Simulation summary

Task: estimate the r²SCAN result for Fe₂CuGe₂ [Pmma].
Answer: total magnetic moment 0.00 μB per formula unit

Q: What does r²SCAN give for La₂Ir₂Al [C2/c]?
A: The total magnetic moment is 0.00 μB per formula unit.

Q: What does r²SCAN+rVV10 give for wurtzite GaAs [P63mc]?
A: The total magnetic moment is 0.00 μB per formula unit.

Q: What does HSE give for Mn₅Ta [P-62m] (remark: another spin order may be lower)?
A: The total magnetic moment is 18.01 μB per formula unit.

Task: estimate the rev-vdW-DF2 result for VMo₂S₄Te₂ [P3m1] (remark: another spin order may be lower).
Answer: total magnetic moment 0.61 μB per formula unit

Task: estimate the r²SCAN result for YbCo₄P₁₂ [Im-3] (remark: the magnetic order is undecided).
Answer: total magnetic moment 0.91 μB per formula unit

Task: estimate the r²SCAN result for Sc₃InS [Pnma].
Answer: total magnetic moment 0.00 μB per formula unit

Q: What does r²SCAN give for Mg₂MnAs₂ [P-3m1]?
A: The total magnetic moment is 0.00 μB per formula unit.

Task: estimate the r²SCAN result for EuSiN₂ [P2₁/c].
Answer: total magnetic moment 7.0 μB per formula unit

Q: What does r²SCAN+rVV10 give for Rb₂MgTi₅O₁₂ [Imm2]?
A: The total magnetic moment is 0.00 μB per formula unit.

Task: estimate the r²SCAN+U result for Na₁₁Ni₅O₁₆ [Cm].
Answer: total magnetic moment 1.00 μB per formula unit

Q: What does GGA-PBE give for Na₃WO₄Cl [P4/nmm]?
A: The total magnetic moment is 0.00 μB per formula unit.

Q: What does r²SCAN give for MnTiNbN2 [P4/nmm]?
A: The total magnetic moment is 0.00 μB per formula unit.

Q: What does GGA-PBEsol give for NiVO₄ [P2/c] (remark: another spin order may be lower)?
A: The total magnetic moment is 0.93 μB per formula unit.

Task: estimate the r²SCAN result for Lu₃Ta₂N₅ [R-3m].
Answer: total magnetic moment 0.00 μB per formula unit

Q: What does PBE+U give for Mn₅O₈ [R-3m]?
A: The total magnetic moment is 19.00 μB per formula unit.